First-principles data

Formula & Symmetry & Method & Volume of the unit cell [Å³] & Number of atoms in the cell \\
\hline
HfTa3Ga2 & Fmm2 & DFT (r2SCAN) & 415.2 & 24 \\